DFT results

cubic pyrochlore scandium pyrogermanate, neutral O-site vacancy (V(O)), oxygen chemical potential at its upper limit by r²SCAN → defect formation energy 4.63 eV
ordered Sr₀.₅Ca₀.₅ZnCl₄ (I4̄) by MS0 → mean electron mass 0.45 electron masses
Sr₃Pd₆Al₂ (Im3̄m) by r²SCAN → electrons per atom (filled shells, Pd 4d) 9.5, band centre from the Fermi level (filled shells, Pd 4d) -2.98 eV, electrons per atom (filled shells, Al 3p) 2.2, band centre from the Fermi level (filled shells, Al 3p) -2.94 eV
La2ScIr3Ge4 (P-4m2) by r²SCAN → states at Fermi level with spin-orbit coupling 0.58 per eV per atom
YSc (Pnma) by r²SCAN → plasma frequency 2.67 eV, rms Fermi velocity 3.03 ×10⁵ m/s, resistivity times mean free path 21.8 ×10⁻¹⁶ Ω m², lowest plasma frequency 2.29 eV, highest plasma frequency 3.30 eV, resistivity times mean free path along best axis 14.5 ×10⁻¹⁶ Ω m²
α-lithium iodate by Boltzmann equation in r2SCAN+U → share of the lattice thermal conductivity that is tunnelling between modes at 300 K by the Boltzmann equation in r2SCAN+U 15.44 %, ratio of the lattice thermal conductivity in r2SCAN+U at 300 K in the best direction to that in the worst 1.07, lattice thermal conductivity in r2SCAN+U at 300 K in the worst direction 2.23 W/(m K), mean width of the phonons, as a share of their frequency, in r2SCAN+U at 300 K 5.4 %, mean lattice thermal conductivity at 300 K by the Boltzmann equation in r2SCAN+U 2.28 W/(m K) [observed: thermal conductivity = 1.27 W/(m K) (α, single crystal, in the basal plane)]
C₁₈H₂₀Cl₆N₂O₂Pt (P1̄) by r2SCAN+rVV10 → electron mass (along b) 0.64 m_e, electron mass (at 12° from a) 6.2 m_e
NaScSi2O6 (C2/c), holes by HSE06 + spin-orbit coupling → highest power factor over relaxation time (300 K) 6.1 ×10¹⁰ W/(m K² s), highest power factor over relaxation time (600 K) 15 ×10¹⁰ W/(m K² s), highest power factor over relaxation time (900 K) 20 ×10¹⁰ W/(m K² s)
K2MnP2S7 (P-1) by r2SCAN+rVV10 → band centre from the valence band top (filled shells, S 3p) -2.66 eV
Pb₄SnS₅ (100) (I4/m), 18.6 Å thick by LDA (remark: doubtful: the cells may differ in a second way, such as a distortion that only some of them made, so their differences needn't come from the stated change) → surface electron affinity 3.94 eV
Ca₂YGa₆, film with its surfaces parallel to the (101̄0) planes, ~13 Å slab cut parallel to the {11-20} planes of the hexagonal parent structure by HSE12s+SOC → work function 4.19 eV
B1 magnesium sulfide, Li atom occupying a Mg lattice site (Li(Mg)) by r2SCAN with HSE06 band edges (remark: further charges may be stable) → zero phonon line (electron capture at charge 0) 3.28 eV
ZrCuSi (I4/mmm) by r²SCAN → mean interband ε2 from 800 to 2500 nm 17
Sn₂Pb₃Si₃ (Cmm2) by LDA → calculated band gap 0.00 eV
Y5CuW8O32 (C2) by r²SCAN → electrons per atom (filled shells, O 2p) 4.8, band centre from the valence band top (filled shells, O 2p) -4.88 eV
Bi₂OS₂ (P4/nmm) by r²SCAN → electronic permittivity by r2SCAN 13.40
Na₂GeTeO₆ (P3̄1c), p-type conduction by HSE06 + spin-orbit coupling (remark: The holes are so heavy that they may hop rather than move in bands, which the calculation assumes) → Seebeck coefficient at 600 K (doping 1e+18 per cm³) 930 μV/K, Seebeck coefficient at 600 K (doping 1e+19 per cm³) 732 μV/K, Seebeck coefficient at 600 K (doping 1e+20 per cm³) 533 μV/K, Seebeck coefficient at 600 K (doping 1e+21 per cm³) 334 μV/K
barium disulfide (BaS₂) (C2/c), p-type conduction by HSE06 + spin-orbit coupling → Seebeck coefficient at 300 K (doping 1e+18 per cm³) 670 μV/K, Seebeck coefficient at 300 K (doping 1e+19 per cm³) 472 μV/K, Seebeck coefficient at 300 K (doping 1e+20 per cm³) 277 μV/K, Seebeck coefficient at 300 K (doping 1e+21 per cm³) 107 μV/K
calcium manganese pyrophosphate (CaMnP₂O₇) (P1̄) by r2SCAN+U → rms displacement at 298 K (P, a) 0.079 Å, rms displacement at 298 K (P, b) 0.070 Å, rms displacement at 298 K (P, c) 0.073 Å, rms displacement at 298 K (O, a) 0.103 Å, rms displacement at 298 K (O, b) 0.092 Å, rms displacement at 298 K (O, c) 0.095 Å
Pd₂Au₅Al (Pbam) by r²SCAN → unscreened plasma energy of free electrons 5.29 eV, least unscreened plasma energy over polarisations 4.81 eV, plasmonic quality −ε1/ε2 at 633 nm 0.70, sunlight absorbed by an opaque piece 31 %, daylight through a 10 nm film 34 %, width of hyperbolic range 0.00 eV
InAlS2 (C2/m) by r2SCAN+rVV10 (remark: without LO-TO splitting) → top optical phonon 510 cm⁻¹
Y₂CoNiAl₄ (Amm2) by r²SCAN → bulk modulus 97 GPa
ZnRuO4 (P2/c), O migration by the vacancy mechanism, charge: -2, path: the easiest that leads in all three directions by r2SCAN on a learned potential's paths → migration barrier in all three directions 1.54 eV
elpasolite Cs₂KBiF₆ by r²SCAN (remark: has imaginary modes) → most imaginary phonon frequency -60 cm-1, highest phonon frequency 467 cm-1
AgCuPdO2 (C2/m) by r²SCAN → density 8.04 g/cm³, energy above competing phases 87 meV/atom, cohesive energy 3.79 eV/atom
Y27CN26 (Fm-3m) by r2SCANh → density 5.82 g/cm³, energy above competing phases 29 meV/atom
CuInSb (P21/m) by GGA-PBEsol → resistivity at 300 K 23.5 μΩ cm
Ta₂W₇ (P3̄m1) by PET-OMat-S (machine-learned potential) → shear modulus (Hill average) 112.2 GPa, Young's modulus (Hill average) 295.9 GPa, elastic constant C11 417.4 GPa, elastic constant C12 194.4 GPa, elastic constant C13 201.5 GPa, elastic constant C33 409.9 GPa
nickel disilicide (NiSi₂) (Fm3̄m) by GGA-PBEsol (remark: without LO-TO splitting) → top optical phonon 330 cm⁻¹
Mg2Si2As3P (C2), Rh on Si's site by the study of a defect (r2SCAN, along one configuration coordinate) → width of the defect's emission band at half its height, at 300 K 0.25 eV, defect's Huang-Rhys factor 7.0
NpRu2RhB2 (Cmmm) by r²SCAN → field gradient Vzz (Ru) 6.97 ×10²¹ V/m², field gradient's asymmetry (Ru) 0.32, quadrupole coupling size (Ru) 77.6 MHz, highest NQR line (Ru) 22.8 MHz, field gradient Vzz (Rh) -5.90 ×10²¹ V/m², field gradient's asymmetry (Rh) 0.46
GaTeCl (Pnnm), interstitial Te by r2SCAN+rVV10 with HSE06 band edges (remark: further charges may be stable) → transition level above valence band (+4/+3) 0.06 eV, transition level below conduction band (+4/+3) 2.97 eV, transition level above valence band (+3/+2) 0.26 eV, transition level below conduction band (+3/+2) 2.77 eV, transition level above valence band (+2/+1) 0.74 eV, transition level below conduction band (+2/+1) 2.29 eV